{"formula": "intermetallic LaPtAl(100) surface", "sg": "Pnma, orthorhombic", "case": "terminated by La over Al", "xc": "r²SCAN", "work function [eV]": 2.46}
{"formula": "Fe4OF7", "sg": "P21, monoclinic", "xc": "r²SCAN+U", "calculated minimum direct band gap [eV]": 1.14}
{"formula": "Mg4LaCd", "sg": "P4/mmm", "xc": "AM05", "remark": "without LO-TO splitting", "highest phonon wavenumber at q = 0 (without LO–TO splitting) [cm^-1]": 235}
{"formula": "intermetallic Ca2Rh", "sg": "I4/mcm, tetragonal", "xc": "AM05", "remark": "doubtful: it includes the strain energy of another functional's geometry", "E − E(Fm-3m) [meV per atom]": -133.6}
{"formula": "intermetallic Hf2NbMo3", "sg": "R-3m, rhombohedral", "xc": "HSE06", "calculated bandgap energy [eV]": 0.00}
{"formula": "cadmium zinc sulfide (Cd3ZnS4)", "sg": "Amm2, orthorhombic", "xc": "HLE17", "calculated maximum gap around the Fermi energy [eV]": 2.266, "calculated highest occupied to lowest unoccupied eigenvalue gap [eV]": 2.266}
{"formula": "CdSbO2I", "sg": "P21/m, monoclinic", "xc": "r²SCAN", "effective hole mass 6° away from the [10−1] direction [mₑ]": 0.48, "hole effective mass along the b axis [mₑ]": 0.94, "[101] hole mass [mₑ]": 2.6}
{"formula": "intermetallic Y2CuZn2", "sg": "C2/m, monoclinic", "xc": "r²SCAN", "imaginary dielectric function ε_2 (interband only) at 0.5 eV": 94, "imaginary dielectric function ε_2 (interband only) at 0.75 eV": 61, "imaginary dielectric function ε_2 (interband only) at 1 eV": 44, "imaginary dielectric function ε_2 (interband only) at 1.25 eV": 31, "imaginary dielectric function ε_2 (interband only) at 1.5 eV": 23, "imaginary dielectric function ε_2 (interband only) at 2 eV": 13}
{"formula": "magnesium rhodium phosphide (MgRhP)", "sg": "P-62m, hexagonal", "xc": "r²SCAN", "elastic constant C11 [GPa]": 272, "elastic constant C12 [GPa]": 93.6, "elastic constant C13 [GPa]": 95.0, "elastic constant C33 [GPa]": 245, "elastic constant C44 [GPa]": 51.4}
{"formula": "strontium magnesium nitride (SrMg2N2)", "sg": "P-3m1, trigonal", "case": "(10-11) slab, terminated by Mg over N", "xc": "r²SCAN", "unoccupied surface-state position below the conduction band edge [eV]": 0.90, "tensile surface stress τ averaged over in-plane directions [N/m]": 1.8}
{"formula": "monolayer arsenene on Cr(100)", "xc": "r²SCAN+rVV10", "remark": "the sheet didn't stay whole", "unrelaxed W_sep [J m-2]": 4.710, "vertical separation d_z at the interface [angstrom]": 1.764, "WF of the contact [eV]": 4.148, "change in E_vac after adding the 2D layer [eV]": 0.553}
{"formula": "intermetallic BaCaCu2Ga2", "sg": "P-3m1, trigonal", "xc": "PET-OMAD-S (machine-learned potential)", "bulk modulus B [GPa]": 46}
{"formula": "technetium aluminum germanide (TcAlGe)", "sg": "I4mm, tetragonal", "xc": "r²SCAN", "m_e* [mₑ]": 0.48}
{"formula": "bismuth selenide (0001)/Cu2CdGeTe4(110) junction", "xc": "r²SCAN+rVV10", "W_sep [J m-2]": 0.28, "shortest interatomic distance across the interface [angstrom]": 2.38}
{"formula": "tantalum vanadium sulfide (Ta2VS6)", "sg": "Cm, monoclinic", "xc": "r²SCAN+rVV10", "heat of formation [eV/atom]": -1.17}
{"formula": "intermetallic HfNb2Pd9", "sg": "I4/mmm, tetragonal", "xc": "r²SCAN", "calculated bandgap energy [eV]": 0.00}
{"formula": "rubidium thallium silver bromide (RbTl2AgBr4)", "sg": "Cmcm, orthorhombic", "xc": "r²SCAN+rVV10", "E_above_hull [meV per atom]": 42, "crystal binding energy relative to isolated atoms [eV/atom]": 2.88, "crystallographic density D_x [g/cc]": 5.49, "heat of formation with spin-orbit effects included [eV/atom]": -1.006}
{"formula": "intermetallic FeNi11Ga2Al2", "sg": "P4/mmm, tetragonal", "xc": "r²SCAN", "bulk modulus B [GPa]": 199}
{"formula": "Ga2MgSiAs4", "sg": "I-42m, tetragonal", "case": "antisite magnesium on the gallium sublattice, at the chemical potential limit most favorable to the defect", "xc": "r²SCAN with HSE06 band edges", "formation energy (charge 0, Fermi level at VBM) [eV]": 0.99, "formation energy (charge -1, Fermi level at VBM) [eV]": 1.02}
{"formula": "Ag3AsO4", "sg": "P-43n, cubic", "xc": "SG4", "density of states within about 0.4 eV of the Fermi energy [states/eV per atom]": 0.319}
{"formula": "LaMgCu", "sg": "P-62m", "xc": "r²SCAN", "modulus of elasticity in shear [GPa]": 15.7, "Young's modulus E [GPa]": 42.6, "ν": 0.36, "crystallographic density D_x [g/cc]": 5.25, "bulk modulus [GPa]": 50.0, "elastic anisotropy index Aᵁ": 1.4}
{"formula": "intermetallic NiPdCu2", "sg": "P4/mmm, tetragonal", "xc": "r²SCAN + spin-orbit coupling", "local orbital moment on Cu for spin quantisation along the c axis [μ_B]": -0.001, "orbital magnetic moment of nickel with spins along the a axis [μ_B]": 0.059, "orbital magnetic moment of copper with spins along the a axis [μ_B]": 0.003}
{"formula": "intermetallic ScMgRh", "sg": "I4mm, tetragonal", "xc": "r²SCAN", "electric field gradient (EFG) V_zz at scandium nuclei [×10²¹ V/m²]": 1.92, "electric field gradient asymmetry η at the scandium nucleus": 0.00, "absolute value of eQV_zz/h at the scandium nucleus [MHz]": 10.2, "highest-frequency Sc NQR line [MHz]": 2.19, "electric field gradient (EFG) V_zz at magnesium nuclei [×10²¹ V/m²]": 0.01, "electric field gradient (EFG) V_zz at rhodium nuclei [×10²¹ V/m²]": -2.11}
{"formula": "Tm3Ga5O12", "sg": "Ia-3d", "xc": "HSE06+D3", "remark": "4f moments left out", "net spin moment [μ_B/atom]": 0.00}
{"formula": "sodium platinum selenide (Na2PtSe2)", "sg": "Cmc21, orthorhombic", "case": "antisite platinum on the sodium sublattice, at (0, 0.06, 0) on Wyckoff site 4a, growth optimized to form this defect", "xc": "r²SCAN with HSE06 band edges", "defect formation energy E^f for a mid-gap Fermi level [eV]": 1.30}
{"formula": "zirconium selenide (Zr3Se)", "sg": "P4/nmm, tetragonal", "xc": "r²SCAN", "net spin moment [μ_B/atom]": 0.00}
{"formula": "AcGeMoO6", "sg": "P312", "xc": "r²SCAN+U", "6d orbital population per Ac atom (occupied states)": 0.9, "occupied Ac 6d band centre relative to the VBM [eV]": -4.12, "5f orbital population per Ac atom (occupied states)": 0.4, "occupied Ac 5f band centre relative to the VBM [eV]": -3.48, "4s orbital population per Ge atom (occupied states)": 0.6, "occupied Ge 4s band centre relative to the VBM [eV]": -8.25}
{"formula": "Cr3S4-type FeTi2S4", "sg": "C2/m", "xc": "r²SCAN", "volume [Å³ per atom]": 16.9}
{"formula": "titanium ditelluride (0001)/CaMg2Bi2(0001) junction", "xc": "r²SCAN+rVV10", "shortest interatomic distance across the interface [angstrom]": 2.88, "interfacial dipole shift [eV]": 0.885}
{"formula": "intermetallic HfRhPtAl", "sg": "I-4m2, tetragonal", "xc": "r²SCAN", "reflectivity (450 nm) [%]": 52, "reflectivity (550 nm) [%]": 56, "reflectivity (633 nm) [%]": 53, "reflectivity (650 nm) [%]": 53}
{"formula": "scandium hafnium nitride (ScHfN)", "sg": "P3m1, trigonal", "xc": "HISS", "density of states within about 0.2 eV of the Fermi energy [states/eV per atom]": 0.519, "avg. Fermi velocity v_F [10⁵ m/s]": 3.805}
{"formula": "ZnMnGeO4", "sg": "R-3", "xc": "HSE06", "calculated bandgap energy [eV]": 3.23}